1. D022 vanadium trialuminide, 12 GPa: r2SCAN volume 13.4 Å³/atom
2. RbZn$_{2}$Sb$_{2}$ (space group I4/mmm): PBEsol volume 27.9 Å³/atom